crystal & symmetry & case & functional & remark & result & observed \\
\hline
Sc2Co3Ga & P6_3/mmc & - & DFT-LDA & - & net magnetic moment μ 0.3 μB per atom & - \\
M'-YTaO4 & P2/c & -1.5% biaxial strain in the (010) plane, other dimensions held & DFT (PBEsol) & without LO-TO splitting & ω_max(Γ) 820 cm-1 & unstrained YTaO4 (M' (modified monoclinic), P2/c): highest zone-centre phonon = 818 cm⁻¹ (powder, Raman-active modes only, Raman spectroscopy) \\
ordered Ta0.5Nb1.5Ni & Amm2 & -2.4% biaxial strain in the (100) plane & r2SCAN+SOC & - & average DOS within approximately ±0.2 eV of the Fermi level 0.815 states/eV per atom; energy relative to the unstrained structure 7.981 meV per atom; mean in-plane stress (negative in compression) -2.936 GPa & - \\
Y2CuGa5 & I4mm & - & DFT (r2SCAN) & - & C11 132 GPa; C12 17.6 GPa; C13 48.8 GPa; C33 112 GPa; C44 47.7 GPa; C66 57.8 GPa & - \\
Co4Be3B & P4/mmm & - & DFT (r2SCAN) & - & real part of the dielectric constant at a wavelength of 633 nm 1.0; imaginary relative permittivity (2nk) at 633 nm 18 & - \\
Fe2Co2Ge(0001) slab & R-3m & 12.4 Å film & r2SCAN+rVV10 & - & computed VBM–CBM gap 0.0 eV & - \\
ordered Ge0.75Si0.25 & P-3m1 & - & DFT (PBEsol) & without LO-TO splitting & ω_max(Γ) 464 cm-1 & - \\
Ba2Mn2AlF11 & P3_2 & - & hybrid DFT (HSE06) & - & computed VBM–CBM gap 5.3 eV & - \\
WP & I41md & (110) surface & DFT (r2SCAN) & - & vacuum work function 4.7 eV & - \\
Zr(NH2)2F2 & C2/m & - & r2SCAN+rVV10 & - & convex hull distance ΔE_hull 54 meV per atom; cohesive energy 4.54 eV per atom; density 3.01 g cm⁻³ & - \\
Pd6Au5As & Cmmm & - & DFT (r2SCAN) & - & computed VBM–CBM gap 0.0 eV & - \\
manganese disulfide(0 0 1) slab & P2_1/m & - & r2SCAN+rVV10 & - & surface ionization potential 6.0 eV & - \\
MnTe6O13 & R-3 & at 300 K & r2SCAN+U & - & cutoff frequency for 50% of the phonon heat transport 32 cm-1; cutoff frequency for 90% of the phonon heat transport 166 cm-1 & - \\
AgAsSe3F6 & C2/m & - & r2SCAN+rVV10 & - & formation energy -1.6 eV per atom & - \\
Na4Y3PaSe8 & R-3m & - & r2SCAN+rVV10 & - & modulus of the Pa atomic spin moment with SO coupling 1.11 μ_B; total spin magnetization with SOC 0.00 μB per formula unit & - \\
Y2PtSe & Cmcm & - & DFT (r2SCAN) & - & unscreened intraband plasma energy 3.15 eV; minimum principal-axis bare plasma energy ħω_p,min 1.77 eV; position of the lowest plasmon resonance 15.29 eV; total solar absorptance of an opaque surface 54 %; T_lum (film thickness 10 nm) 46 %; width of the hyperbolic region 0.00 eV & - \\
ordered In0.5Ga0.5As0.5P0.5 & I2_12_12_1 & - & r2SCAN+rVV10 & - & computed VBM–CBM gap 1.0 eV & - \\
ordered AlTe0.5S2.5 & P1 & - & r2SCAN+rVV10 & - & compression modulus 22 GPa & - \\
InGeTe3 & R-3 & - & r2SCAN+rVV10 and r2SCAN & - & frequency of the strongest IR mode 110 cm-1; absolute infrared intensity of the most intense band 359 km/mol; sum of IR intensities 772 km/mol; highest polar longitudinal optical phonon frequency 240 cm-1 & - \\
Cu2SiO3 & P-42m & - & hybrid DFT (HSE06) & - & computed VBM–CBM gap 3.3 eV & - \\
RbSn2MoF8 & P-1 & - & r2SCAN+U & - & convex hull distance ΔE_hull 42 meV per atom; density 4.49 g cm⁻³; spin-orbit-corrected formation energy per atom -2.626 eV per atom & - \\
TaAu4 & I4/m & - & DFT (r2SCAN) & - & density 18.60 g cm⁻³; decomposition energy (negative if stable) 85 meV per atom; cohesive energy 4.31 eV per atom; Fermi-level density of states 0.65 per eV per atom & - \\
BSeF & R3m & at 600 K & r2SCAN+rVV10 & - & lattice contribution to the thermal conductivity along c within one grain of size 100 nm 0.93 W/mK & - \\
Zr2Cu7 & C2/m & - & DFT (r2SCAN) & - & average QTAIM charge of Zr 1.56 e; average QTAIM charge of Cu -0.45 e & - \\
LiSrGdSe3 & C2/m & - & r2SCAN+rVV10 & - & splitting between the top valence band and the next same-spin band 0.13 eV & - \\
CaBi2HfO6 & R3 & oxygen vacancy defect (v_O), site 9b at 0.03 0.75 0.61 & DD-RSH-CAM & further charges may be stable & (2+/0) CTL above the VBM 3.10 eV; (2+/0) CTL below the CBM 1.86 eV & - \\
C10H8Br2CdCl2N2 & P2_1/c & - & r2SCAN+rVV10 & - & m_e* (DOS) 5.7 m_0; effective conduction band density of states (300 K) 3.4e+20 cm⁻³; energy separation to the next conduction band 0.00 eV; hole eff. mass 4.0 m_0; effective hole mass for density of states calculations 7.0 m_0; effective DOS N_v (T = 300 K) 4.6e+20 cm⁻³ & - \\
Cu3Te & R-3m & - & DFT (r2SCAN) & - & formation energy 0.0 eV per atom & - \\
Re(0001) on top of tetragonal zirconia-structured ZrO2(101) & - & - & r2SCAN+rVV10 with HSE06 band edges & - & E_c − E_F at the interface 1.71 eV & - \\
CaAg4Au8 & I4/mmm & - & DFT (r2SCAN) & - & NN Ag–Au separation 2.75 angstrom; NN Ca–Au separation 3.24 angstrom & - \\
ordered Zn0.5Cd0.5S & Pmc2_1 & - & Stillinger-Weber (force field) & - & V/N 22 Å³ per atom & - \\
aluminum phosphate-31(10-10) slab & R-3 & top layer O (out of 4 O), then AlPO, O, 3 O (out of 4 O) and AlPO3, from the bulk band edges & hybrid DFT (HSE06) & - & CBM depth below vacuum 3.8 eV & - \\